| formula | symmetry | case | method | mean phonon Γ/ω at 200 K (r2SCAN BTE) [%] | wave-like tunneling fraction of the lattice thermal conductivity at 200 K from the Boltzmann transport equation with r2SCAN [%] |
|---|---|---|---|---|---|
| Rb<sub>6</sub>Cd<sub>8</sub>O<sub>11</sub> | P2<sub>1</sub>/c, no. 14 | temperature: 200 | Boltzmann equation in r²SCAN | 3.4 | 33 |